DFT results

Compound	Space group	Theory	Remark	Result
Mg2Zr2Sc	I4/mmm	SevenNet-0 (machine-learned potential)	doubtful: it relaxed to a cell whose proportions differ from the given one's by over 8%	unit cell volume (10 atoms) 231.3 Å³
cubic CaTiO3	Pm-3m	r2SCAN+rVV10	-	unit cell volume 56.78 Å³; number of atoms in the cell 5
Sr2LaNi	P4mm	DFT (PBEsol)	-	unit cell volume (4 atoms) 132.9 Å³
H6O2ICl	R3m	r2SCAN+D3(BJ)	-	unit cell volume (hexagonal axes, 30 atoms) 412.5 Å³
CaAu2Zn6	P4/mmm	DFT (r2SCAN)	-	unit cell volume 155.5 Å³; number of formula units Z 1; volume per atom 17.28 Å³
ScGa6As7	R3m	DFT (PBEsol)	-	unit cell volume (hexagonal axes) 982.0 Å³; number of formula units Z 3; volume per atom 23.38 Å³
double perovskite Cs2NaFeCl6	Fm-3m	revPBE+D3	-	unit cell volume (Z = 4) 1137 Å³
Ge2Y2Te5	P-3m1	PET-OMat-S (machine-learned potential)	-	unit cell volume 296.4 Å³; number of atoms in the cell 9
LiMnAs	P4/nmm	DFT (r2SCAN)	not the ground state; doubtful: it relaxed to a cell whose proportions differ from the given one's by over 8%	unit cell volume (6 atoms) 115.3 Å³
BaSrMnTe3	Pnma	r2SCAN+rVV10	-	unit cell volume (Z = 4) 833.0 Å³
AlBNSb	P3m1	r2SCAN+rVV10	-	unit cell volume (12 atoms) 178.2 Å³
HgS	Pnma	r2SCAN+rVV10	-	unit cell volume (Z = 4) 194.9 Å³
BaBiBO4	C2/m	MACE-MPA-0 (machine-learned potential)	-	unit cell volume 453.0 Å³; number of formula units Z 4
MgYAuAg	F-43m	DFT (PBEsol)	-	unit cell volume 322.7 Å³; number of formula units Z 4; volume per atom 20.17 Å³
MgLaAg2Ga2	P-3m1	DFT (PBEsol)	-	unit cell volume 122.8 Å³; number of atoms in the cell 6
FrCuAm2S4	Cmcm	r2SCAN+rVV10	-	unit cell volume (Z = 4) 808.6 Å³
chalcopyrite MgSiP2	I-42d	PET-MAD-S 1.6 (machine-learned potential)	-	unit cell volume 335.6 Å³; number of formula units Z 4; volume per atom 20.97 Å³
TaTi2SiC4	P3m1	DFT (PBEsol)	-	unit cell volume 100.0 Å³; number of formula units Z 1
Lu3BiO3	Imm2	DFT (r2SCAN)	-	unit cell volume 261.7 Å³; number of atoms in the cell 14
TlAlSiTe4	I222	r2SCAN+rVV10	-	unit cell volume 473.8 Å³; number of formula units Z 2; volume per atom 33.84 Å³
WRu5Al4	P4/mmm	DFT (r2SCAN)	-	unit cell volume 136.2 Å³; number of atoms in the cell 10
La3Ni3Ga2	Cmcm	DFT (r2SCAN)	-	unit cell volume (32 atoms) 660.8 Å³
V5Mn2Zn3	Pmma	DFT (r2SCAN)	-	unit cell volume 545.2 Å³; number of atoms in the cell 40
AgRh3Ni3Pt2	Cm	PET-OMat-S (machine-learned potential)	-	unit cell volume 249.3 Å³; number of atoms in the cell 18
ZrIrSi	Pnma	DFT (PBEsol)	-	unit cell volume (Z = 4) 189.3 Å³
KAg	Pm-3m	DFT (PBE)	-	unit cell volume (Z = 1) 70.26 Å³
Sc2Pt3Pd3	Pmmm	TM	-	unit cell volume (8 atoms) 124.4 Å³
C24H24MnN6O10	P-1	r2SCAN+rVV10	-	unit cell volume 601.9 Å³; number of formula units Z 1; volume per atom 9.260 Å³
CuHg2ScTe4	Cm	DFT (PBEsol)	-	unit cell volume (Z = 2) 505.9 Å³
Y4PtGa3	Imm2	SevenNet-l3i5 (machine-learned potential)	-	unit cell volume (16 atoms) 381.3 Å³
LiVCoAl	F-43m	DFT (r2SCAN)	-	unit cell volume 187.6 Å³; number of formula units Z 4
Fe2HfN3	R3m	DFT (r2SCAN)	-	unit cell volume (hexagonal axes) 408.6 Å³; number of atoms in the cell 36